Task: estimate the r²SCAN result for Ta4Cu3 (P6/mmm).
Answer: volume 15.1 Å³/atom

Task: estimate the r2SCAN+rVV10 result for MnSn3Te4 (Pm-3m).
Answer: net magnetic moment 0.00 μB/atom

Q: What does r²SCAN give for 1H-CaAlSi?
A: The volume is 22.3 Å³/atom.

Task: estimate the RPBE result for MnP-type nickel monogermanide.
Answer: density of states within about 0.2 eV of the Fermi level 0.300 states/eV per atom

Task: estimate the a learned potential, quasi-harmonic to first order, on a structure that the potential relaxed and DFT didn't result for MoGa2Al3 (P6322).
Answer: thermal expansion along c at 300 K by a learned potential 9.2 10⁻⁶/K

Task: estimate the r2SCAN+rVV10 result for sodium tin tribromide (NaSnBr3) (P63).
Answer: energy above competing phases 48 meV/atom

Q: What does r²SCAN give for SmPtSi (I41md)?
A: The bulk modulus is 128 GPa.

Task: estimate the DFT-LDA result for copper(II) sulphide (CuS) (P63/mmc).
Answer: lowest optical phonon at the zone centre (negative if imaginary) 98.37 cm⁻¹

Q: What does MACE-MPA-0 (machine-learned potential) give for SrCd4 (I4/mmm)?
A: The bulk modulus is 31 GPa.

Q: What does r²SCAN give for NaCuAs (P4/nmm)?
A: The formation energy is -0.34 eV/atom.

Task: estimate the HSE06@PBE result for YTaS4 (P2/c).
Answer: calculated smallest direct gap 2.254 eV

Q: What does r2SCAN+rVV10 give for Na2Zr4Au3 (I4/mmm)?
A: The formation energy is -0.36 eV/atom.